Q: What does r²SCAN give for tetragonal HfO2 (at p = 2.5 GPa)?
A: The lowest zone-center optical phonon frequency (negative if imaginary) is 85.66 cm-1, the Tr(κL)/3 at 300 K is 5.091 W m-1 K-1, the phonon thermal conductivity perpendicular to the c-axis at 300 K is 5.452 W m-1 K-1, the lattice thermal conductivity in the c direction at 300 K is 4.368 W m-1 K-1 and the average κL at 300 K (isotopically pure) is 5.096 W m-1 K-1.
Experiment gives HfO2 (monoclinic, P21/c) at ambient pressure a thermal conductivity of 1.67 W/(m K) (311 K). Experiment gives HfO2 (phase not stated) at ambient pressure a thermal conductivity of 1.7 W/(m K) (298 K, typical insulator ceramic, specific gravity 9.0) and a thermal conductivity of 1.14 W/(m K) (298 to 698 K).

Q: What does MACE-MPA-0+D3(BJ) (machine-learned potential) give for Bi4CaSr3K2Rb2 (Fmm2)?
A: The lowest zone-center optical phonon frequency (negative if imaginary) is 41.47 cm-1.